DFT results

When TiTa₄W in C2/m is calculated with r²SCAN, the reflectance at a wavelength of 450 nm is 46 %, the reflectance at a wavelength of 550 nm is 46 %, the reflectance at a wavelength of 633 nm is 51 % and the reflectance at a wavelength of 650 nm is 53 %.

When Mg₂PbMnO₆ in R3 is calculated with LDA+U, the maximum site-projected spin moment is 3.013 Bohr magnetons.

When the neutral point defect V_Mg (6-fold site) in Mg₃ZnSn₂O₈ in Imm2 (28 atoms per supercell) is calculated with CAM-B3LYP (remark: doubtful), the calculated largest eigenvalue gap in the neighborhood of the Fermi level is 4.465 eV.

When Ba₂PtGaAl₂ in P4mm is calculated with r²SCAN, the average volume per atom is 27.7 A^3/atom.

When YPd₂Ga₅ in Immm is calculated with r²SCAN (remark: metallic, and in good metals electrons carry most of the heat), the K/G is 3.29, the longitudinal elastic wave velocity (vl) is 4.40 km/s, the transverse speed of sound is 2.05 km/s, the average elastic wave velocity vm is 2.31 km/s, the Debye temperature is 264 K and the lower limit of lattice thermal conductivity is 0.70 W/m-K.

We ran r2SCAN+rVV10 on ML MoS₂/Al(110) and found that its Wad (unrelaxed) is 0.736 J m⁻², its interlayer distance is 2.41 Å, its contact work function is 4.02 eV and its vacuum level shift on adding the 2D layer is 0.528 eV.

When Mg₃Ag₂ in I4/mmm is calculated with r²SCAN, the reflectance at a wavelength of 450 nm is 79 %, the reflectance at a wavelength of 550 nm is 79 %, the reflectance at a wavelength of 633 nm is 76 % and the reflectance at a wavelength of 650 nm is 75 %.

We ran r²SCAN on Zr₄BN in Imma and found that its EFG Vzz (B) is -0.33 ×10²¹ V/m², its asymmetry parameter of the electric field gradient at B is 0.35, its abs(CQ) for B is 0.320 MHz, its highest-frequency B NQR line is 0.163 MHz, its EFG Vzz (N) is -0.70 ×10²¹ V/m² and its asymmetry parameter of the electric field gradient at N is 0.04.

When RbKS in Pnma (at 300 K) is calculated with r2SCAN+rVV10, the κ_lat is 1.0 W/m-K, the lattice thermal conductivity κl in the absence of isotopic disorder is 1.0 W/m-K, the lattice contribution to the thermal conductivity with 100 nm grains is 0.84 W/m-K, the lattice thermal diffusivity αL is 0.80 mm²/s, the volumetric specific heat at constant volume is 1.27 MJ/(m³ K) and the specific-heat-weighted anharmonic phonon linewidth in percent of frequency is 4.2.

We ran r2SCAN+U+rVV10 on Co(NO3)2·2H2O in P21/c and found that its paramagnetic Curie temperature θp is -29 K.

When Ba₂AlBi₂ in Ibam is calculated with r2SCAN+rVV10, the average Bader volume of Ba is 32.1 Å^3, the average Bader volume of Al is 17.6 Å^3 and the average Bader volume of Bi is 54.5 Å^3.

When Ba2AgTeO6 in Fm-3m is calculated with r²SCAN, the unsigned on-site spin magnetic moment (Ag, w/ SOC) is 0.36 Bohr magnetons and the net μ_spin (SOC) is 0.76 μB per formula unit.

We ran r²SCAN on V₂Co₂Ir₂ZnAl in P-4m2 and found that its real part ε1 of the complex permittivity for 633 nm light is 23 and its imaginary permittivity ε″ at 633 nm is 27.

When Zr₂Co₃NiSi₄ in P-4m2 is calculated with r²SCAN, the electronic DOS in a window of about ±0.2 eV centered on the Fermi energy is 0.414 states/eV per atom, the spin polarization near the Fermi level is 6.33 % and the maximum site-projected spin moment is 0.997 Bohr magnetons.

When RbLiSe in P-6m2 is calculated with revPBE0, the calculated lowest direct bandgap is 3.947 eV.

We ran r2SCAN+rVV10 on R-3m Bi(0001) on P21/c GeS2(001) (remark: this method failed a lab check: work of separation) and found that its work per unit area to separate the interface into two free surfaces is 0.22 J m⁻².

We ran r²SCAN on Ba₃BiSn₂O₉ in P-3m1 and found that its 400–700 nm absorption cross section per volume of a sphere in water in the small-particle limit is 4.3 μm²/μm³ and its 700–1350 nm absorption cross section per volume of a sphere in water in the small-particle limit is 5.0 μm²/μm³.

We ran r²SCAN on TiZr₂Si₂ in P4/mbm (using the TiTa₂Si₂ cell parameters) and found that its average nearest-neighbor distance ⟨dNN⟩ is 2.482 Å and its Zr-site bond length averaged over the 6 nearest neighbours is 2.633 Å.

We ran r²SCAN on AgRuF₅ in C2/c and found that its average on-site plus induced spin moment μs per Ru is 2 Bohr magnetons.

We ran r²SCAN on CoNi₉Zn₂ in P4/mmm and found that its m(Co) is 2.15 Bohr magnetons and its m(Zn) is -0.03 Bohr magnetons.

We ran r2SCAN+U and HSE06 on CsNiPdF₅ in Imma and found that its frequency of the strongest IR mode is 519 cm-1, its IIR of the strongest band is 450 km/mol, its total infrared intensity is 1562 km/mol and its maximum polar-mode LO frequency ωLO is 585 cm-1.

When WO₂IBr in Cc is calculated with r2SCAN+rVV10 shifted to the HSE06 gap, the refractive index n at 589 nm for polarisation normal to (100) is 3.05, the n (E ∥ b, λ = 589 nm) is 3.19 and the RI at 589 nm (along c) is 3.85.

We ran r²SCAN on CuF₃ in R-3c ((10-10)-plane biaxial strain: +2.4%, cell clamped out of plane) and found that its average nearest-neighbor distance ⟨dNN⟩ is 1.859 Å, its shortest F–neighbor distance in the first coordination shell is 1.856 Å and its maximum first-shell bond length around fluorine is 1.910 Å.

We ran r²SCAN on ScIn(BO₃)₂ in R-3 and found that its root-mean-square displacement of oxygen along the c axis at 298 K is 0.087 Å and its root-mean-square displacement of oxygen perpendicular to the c axis at 298 K is 0.070 Å.

When Ba₃Al₂(HPO₃)₆ in R-3 is calculated with r²SCAN, the C11 is 104 GPa, the C12 is 37.0 GPa, the C13 is 49.9 GPa, the C33 is 149 GPa, the C44 is 43.6 GPa and the C14 is -2.4 GPa.

We ran r2SCAN+U and HSE06 on La₂CuFeO₆ in R-3 and found that its frequency of the strongest IR mode is 335 cm-1, its IIR of the strongest band is 4197 km/mol, its total infrared intensity is 10670 km/mol and its maximum polar-mode LO frequency ωLO is 637 cm-1.

We ran r²SCAN on Rh₂Pt₉Cu in P4/mmm and found that its PDOS(EF) of rhodium 4d orbitals per eV per atom of Rh is 1.81, its PDOS(EF) of platinum 5d orbitals per eV per atom of Pt is 1.24 and its PDOS(EF) of copper 3d orbitals per eV per atom of Cu is 0.33.

We ran r2SCAN+rVV10 on CuAu2F8 in P-1 and found that its CB effective mass mn* within the layers is 2.6 mₑ, its n-type DOS effective mass is 3.6 mₑ, its effective density of states for electrons at T = 300 K is 1.7e+20 per cm³, its energy separation to the next conduction band of the same spin is 0.62 eV, its separation between the spin-up and spin-down conduction band minima is 0.62 eV and its effective mass (holes) is 4.7 mₑ.

When CsVI₃ in P6₃/mmc is calculated with r2SCAN+U+rVV10, the E above hull is 0.0 meV/atom, the density is 4.87 g/cm3 and the E_form (SOC) is -1.196 eV atom⁻¹.

We ran r²SCAN on Na₂AgYF₆ in P2₁/c and found that its EFG Vzz (Na) is -1.01 ×10²¹ V/m², its asymmetry parameter of the electric field gradient at Na is 0.46, its abs(CQ) for Na is 2.54 MHz, its highest-frequency Na NQR line is 1.31 MHz, its EFG Vzz (Ag) is -10.9 ×10²¹ V/m² and its asymmetry parameter of the electric field gradient at Ag is 0.75.

When CsRbCdI₄ in P2₁/m is calculated with r2SCAN+rVV10, the average Bader volume of Cs is 41.7 Å^3, the average Bader volume of Rb is 30.7 Å^3, the average Bader volume of Cd is 22.2 Å^3 and the average Bader volume of I is 56.4 Å^3.

We ran r²SCAN on Ca₄In₃Ge₄ in C2/m and found that its imaginary part of the interband dielectric function at 3 eV is 16 and its imaginary part of the interband dielectric function at 5 eV is 5.9.